First-principles data

DFT-r2SCAN run on Y2GeSi2 (Immm) finished: distance to the convex hull = 49 meV atom⁻¹, energy of cohesion = 5.03 eV atom⁻¹, electronic DOS g(EF) = 0.25 per eV per atom, bare Sommerfeld coefficient = 3.00 mJ/(mol K²), mass per unit volume = 4.91 g cm⁻³